GW (G₀W₀@HSE06) gives Cu₂CdGeTe₃S in Cm a Z_VBM of 0.76 and a QP weight at the CBM of 0.78.